r²SCAN+rVV10 run on AlCd₂CuTe₄ in I4̄2m finished: formation energy = -0.44 eV/atom
DFT-r2SCAN run on MoNb₄Ta₅ in P4/mmm finished: 450 nm reflectance = 50 %, 550 nm reflectance = 47 %, 633 nm reflectance = 52 %, 650 nm reflectance = 54 %
r²SCAN+U run on V₄CrNiO₁₂ in P1 finished: μ0M = 0.10 T
r²SCAN+rVV10 run on BaNaAs₂ in Pnma finished: maximum ρλ over the transport axes = 290 ×10⁻¹⁶ Ω m²
DFT-HSE06 run on Mo2Te3Se, sheet finished: length of lattice vector a = 3.451 Å, b-axis lattice constant = 5.970 Å, average distance from each atom to its closest neighbor = 2.610 Å, vertical height h between the lowest and highest atoms = 3.651 Å, average bond length from Te to its 3 closest atoms = 2.698 Å
DFT-r2SCAN run on CuMnOSe in P4/nmm finished: EFG tensor eigenvalue Vzz for Se = -1.91 ×10²¹ V/m², ηQ(Se) = 0.22
r²SCAN+rVV10 run on C₂H₄AlCl₄Cu in Pna2₁ finished: 3p orbital population per Cl atom (occupied states) = 5.5, occupied Cl 3p band center relative to the valence band maximum = -3.01 eV
DFT-r2SCAN run on NbTiC in R3̄m finished: 3d orbital population per Ti atom (occupied states) = 2.8, occupied Ti 3d band centre relative to EF = -2.33 eV, 4d orbital population per Nb atom (occupied states) = 4.0, occupied Nb 4d band centre relative to EF = -2.60 eV, 2p orbital population per C atom (occupied states) = 3.3, occupied C 2p band centre relative to EF = -4.08 eV
r²SCAN+U run on PuCrGa₂O₈ in Cmmm finished: modulus of the chromium nuclear quadrupole coupling e²Qq/h = 22.7 MHz, highest NQR transition frequency for Cr = 13.1 MHz
r²SCAN+rVV10 run on AuSn(101̄1)/PbS(100) stack finished: d_min (film–substrate) = 2.55 Å
r²SCAN with HSE06's shift run on amorphous As15Ge12Se63Te10 (remark: a learned potential made the glass) finished: n at 1550 nm = 2.756
r²SCAN+rVV10 run on Ca₀.₃₃₃Sr₂.₆₆₇SiO in Pnma, randomly mixed alloy finished: mean nearest-neighbour Sr–O distance = 2.53 Å, mean nearest-neighbour Ca–O distance = 2.42 Å